Q: What does DFT-r2SCAN give for orthorhombic In2GeS4 (space group Pnma) (at 300 K)?
A: The v_median of heat carriers along the axis of smallest κ is 1.4 km/s and the median relaxation time τ of the heat carriers in the most thermally resistive direction is 31 ps.

Q: What does Boltzmann equation in r2SCAN give for rhombohedral Lu6UO12?
A: The relative coherence contribution to the lattice thermal conductivity at 300 K (BTE, r2SCAN) is 8.42 %, the r2SCAN Boltzmann-transport lattice thermal conductivity anisotropy (highest/lowest direction) at 300 K is 1.33, the 300 K lattice thermal conductivity (LTC) in the lowest-κ direction from r2SCAN Boltzmann transport calculations is 4.74 W m⁻¹ K⁻¹, the mean fractional phonon linewidth at T = 300 K from r²SCAN Boltzmann transport calculations is 2.11 %, the BTE-calculated mean phonon thermal conductivity κ_ph at 300 K using the r²SCAN functional is 5.25 W m⁻¹ K⁻¹ and the mean phonon thermal conductivity κ_ph at 300 K and 20 nm grain size calculated with the r2SCAN functional is 2.03 W m⁻¹ K⁻¹.

Task: estimate the r2SCAN+rVV10 result for triclinic C26H22Ag2F14O4S2 (space group P-1).
Answer: single-crystal elastic constant C24 3.7 GPa, single-crystal elastic constant C25 1.6 GPa, single-crystal elastic constant C26 -2.2 GPa, single-crystal elastic constant C34 1.3 GPa, single-crystal elastic constant C35 2.2 GPa and single-crystal elastic constant C36 2.6 GPa

Q: What does DFT-r2SCAN give for tetragonal NbIr5Al4 (space group P4/mmm)?
A: The modulus of rigidity (G) is 146 GPa, the modulus of elasticity in tension is 369 GPa, the Poisson's ratio ν is 0.26, the theoretical density is 13.9 g/cm³, the bulk modulus under hydrostatic loading is 259 GPa and the elastic anisotropy index Aᵁ is 0.05.

Q: What does DFT-r2SCAN give for tetragonal Mg3MnPd12 (space group P4/mmm)?
A: The Mn 3d orbital occupancy per atom is 5.4, the manganese 3d band centre (filled states only, Fermi level at zero) is -2.99 eV, the Pd 4d orbital occupancy per atom is 9.4 and the palladium 4d band centre (filled states only, Fermi level at zero) is -2.61 eV.

Task: estimate the DFT-HSE06 result for rhombohedral BaCo2V2O8 (space group R-3).
Answer: maximum magnitude of the atomic-sphere moment μ(Co) 2.60 μB

Task: estimate the r2SCAN with HSE06 band edges result for O_i in H-type La2Si2O7 (in the growth that favours it most).
Answer: formation energy at the VBM for charge state 0 2.20 eV, formation energy at the VBM for charge state -1 5.04 eV and formation energy at the VBM for charge state -2 7.18 eV

Task: estimate the r2SCAN+rVV10 result for orthorhombic Si2N2O (100) on top of tetragonal TiAl (101) (remark: this method missed its lab check).
Answer: out-of-plane ε_∞ of the film 3.03

Q: What does the study of a defect (r2SCAN, against HSE06's band edges) give for H_i in orthorhombic KVO3 (space group Pbcm)?
A: The ΔH_f of the defect at E_F = E_VBM + E_g/2 in its most favorable growth limit is 0.09 eV.

Task: estimate the DFT-r2SCAN result for orthorhombic TaMo7 (space group Pmmm).
Answer: interband ε_2 at 3 eV 23 and interband ε_2 at 5 eV 19

Task: estimate the r2SCAN + SOC result for monoclinic Pb(SeO3)2 (space group P2_1/c).
Answer: relaxation-time-normalized electrical conductivity of the undoped crystal at 900 K 8.1e-05 ×10¹⁸ per Ω m s

Task: estimate the DFT-r2SCAN result for Rb2BaP2O6 (space group C2/m).
Answer: CBM effective mass 0.70 m0

Q: What does DFT-r2SCAN give for MnP-type NiGe (+0.8% biaxial strain in the (010) plane)?
A: The lowest ω_opt(Γ) (< 0 if imaginary) is 106.0 cm⁻¹.

Task: estimate the r2SCAN+rVV10 result for rhombohedral GeSb2Se4 (space group R-3m) (at 0.5 GPa).
Answer: lowest ω_opt(Γ) (< 0 if imaginary) 21.25 cm⁻¹

Task: estimate the DFT-PBEsol result for hexagonal VPd3 (space group P6_3/mmc).
Answer: net spin moment 0.26 μ_B/atom

Task: estimate the DFT-r2SCAN result for the rhombohedral Cs3Y2(NH2)9 (11-20) surface (space group R-3c) (terminated by 2 H, with 2 H and 2 Cs beneath).
Answer: mean in-plane tensile surface stress 0.2 N/m

Task: estimate the r2SCAN+rVV10 result for triclinic Eu(H2PO4)2 (space group P1).
Answer: average Eu Bader charge 1.69 e, average H Bader charge 0.67 e, average P Bader charge 3.87 e and average O Bader charge -1.51 e

Q: What does HSE06 + SOC give for the Zn0.875Mg0.125S0.6875Te0.3125/AlAs heterojunction on a (110) Ge substrate (remark: this method failed a lab check: barrier for electrons)?
A: The conduction-band edge of AlAs above that of Zn0.875Mg0.125S0.6875Te0.3125 is 0.142 eV.

Task: estimate the r2SCAN+rVV10 result for tetragonal AgCuZnGeTe4 (space group I-4).
Answer: theoretical density 6.00 g/cm³, signed distance to the hull of all other phases (positive above) 25 meV/atom, cohesive energy per atom 3.06 eV atom⁻¹ and DOS at E_F 0.04 per eV per atom

Q: What does DFT-r2SCAN give for tetragonal Sc2Ir5ZnSi2 (space group P4/mbm)?
A: The average Sc Bader charge is 1.72 e, the average Ir Bader charge is -1.35 e, the average Zn Bader charge is 0.47 e and the average Si Bader charge is 1.42 e.

Q: What does DFT-r2SCAN give for orthorhombic CrNiPt3 (space group Cmcm)?
A: The modulus of rigidity (G) is 103 GPa, the modulus of elasticity in tension is 268 GPa, the Poisson's ratio ν is 0.30, the theoretical density is 16.5 g/cm³, the bulk modulus under hydrostatic loading is 224 GPa and the elastic anisotropy index Aᵁ is 0.44.

Q: What does DFT-r2SCAN give for the (110) surface of ReAl6 (space group Cmcm) (ending in Al over 2 Al)?
A: The shift of the outer Al atoms toward the vacuum, relative to the slab midplane is -0.35 Å.

Task: estimate the DFT-r2SCAN result for Zr3C2N (space group I4/mmm).
Answer: bare intraband plasma frequency ħω_p 5.35 eV, unscreened plasma energy (minimum over polarisation directions) 5.28 eV, lowest plasmon frequency 15.81 eV, solar absorptivity of the opaque material 53 %, luminous transmittance T_lum for a 10 nm thin film 48 % and width of the hyperbolic region 0.00 eV

Q: What does Boltzmann equation in r2SCAN+rVV10 give for In4Se3 (space group Pnnm)?
A: The relative coherence contribution to the lattice thermal conductivity at 300 K (BTE, r2SCAN) is 16.00 %, the r2SCAN Boltzmann-transport lattice thermal conductivity anisotropy (highest/lowest direction) at 300 K is 2.13, the 300 K lattice thermal conductivity (LTC) in the lowest-κ direction from r2SCAN Boltzmann transport calculations is 0.56 W m⁻¹ K⁻¹, the mean fractional phonon linewidth at T = 300 K from r²SCAN Boltzmann transport calculations is 3.60 % and the BTE-calculated mean phonon thermal conductivity κ_ph at 300 K using the r²SCAN functional is 0.81 W m⁻¹ K⁻¹.
Experiment gives it a thermal conductivity of 1 W/(m K) (polycrystal, 298 K, spark plasma sintered, micron-sized grains).